monoclinic H$_{3}$PS$_{4}$ in Cm, #8 / MACE-MPA-0+D3(BJ) (machine-learned potential) / cell volume V (16 atoms): 309.6 Å³
monoclinic Mg$_{3}$Y$_{4}$Co$_{2}$ in P2/m, #10 / r2SCAN / unit cell volume (Z = 1): 215.2 Å³
chalcopyrite CuInS$_{2}$ in I$\bar{4}$2d, #122 / SOGGA / unit-cell volume: 328.3 Å³ / number of atoms in the cell: 16
monoclinic Sn$_{3}$SiO$_{8}$ in P2/m, #10 / rigid-ion Morse (force field) / unit-cell volume: 132.3 Å³ / number of formula units Z: 1
tetragonal Cs$_{2}$CuMnCl$_{6}$ in I4/mmm, #139 / SevenNet-0 (machine-learned potential) / unit cell volume: 572.4 Å³ / number of atoms in the cell: 20 / volume per atom: 28.62 Å³
rhombohedral ScBr in R$\bar{3}$m, #166 / r2SCAN / unit cell volume (hexagonal axes, Z = 6): 321.7 Å³
trigonal AsSeCl in P3m1, #156 / PET-OMat-S+D3(BJ) (machine-learned potential) / volume of the conventional unit cell: 72.25 Å³ / number of atoms in the cell: 3
TiFeSb in P4/nmm / r2SCAN / cell volume V (Z = 2): 106.5 Å³
monoclinic LaSbO$_{4}$ in P2$_{1}$/c, #14 / r2SCAN / volume of the conventional unit cell (24 atoms): 330.2 Å³
tetragonal BaCoRuO$_{5}$ in P4$_{2}$/mmc, #131 / r2SCAN / unit cell volume: 242.1 Å³ / number of atoms in the cell: 16 / volume per atom: 15.13 Å³
orthorhombic MgRuO$_{4}$ in Cmmm, #65 / r2SCAN / cell volume: 128.3 Å³ / number of formula units Z: 2 / volume per atom: 10.69 Å³
hexagonal close-packed Zr / ADP (force field) / cell volume V: 46.30 Å³ / number of atoms in the cell: 2 / volume per atom: 23.15 Å³
Ba8Ti4O15(O2) in P1 / r2SCAN / volume of the conventional unit cell (Z = 1): 501.7 Å³
orthorhombic Cs$_{2}$GeI$_{2}$Br$_{2}$ in Fmm2, #42 / r2SCAN+rVV10 / conventional cell volume: 1168 Å³ / number of atoms in the cell: 28
monoclinic SrFeBP$_{2}$O$_{8}$(OH)$_{2}$ in C2/c, #15 / r2SCAN+U / unit cell volume (Z = 4): 721.5 Å³
monoclinic Sr$_{3}$Sn$_{2}$As$_{4}$ in C2/c, #15 / r2SCAN+rVV10 / conventional cell volume (36 atoms): 1077 Å³
trigonal WMoS$_{2}$Te$_{2}$ in P3m1, #156 / MACE-MPA-0+D3(BJ) (machine-learned potential) / unit cell volume: 125.6 Å³ / number of formula units Z: 1
chalcopyrite ZnGeP$_{2}$ / HSE06 / volume of the conventional unit cell: 322.0 Å³ / number of formula units Z: 4
Pd12Pt5Au in C2/m / r2SCAN / volume of the conventional unit cell: 546.1 Å³ / number of atoms in the cell: 36
A15 V$_{3}$Au in Pm$\bar{3}$n, #223 / r2SCAN / unit cell volume (Z = 2): 113.7 Å³
triclinic ordered Ba$_{0.5}$Ca$_{0.5}$O$_{2}$ in P$\bar{1}$, #2 / PBE0 / unit cell volume (6 atoms): 90.72 Å³
rhombohedral CdCl$_{2}$ in R$\bar{3}$m, #166 / PET-MAD-S 1.6+D3(BJ) (machine-learned potential) / unit cell volume (hexagonal axes, 9 atoms): 222.1 Å³
GeSi3 in I-42d / r2SCAN / volume of the unit cell: 331.5 Å³ / number of formula units Z: 4
CrO in P42/mmc / r2SCAN / unit cell volume: 46.38 Å³ / number of atoms in the cell: 4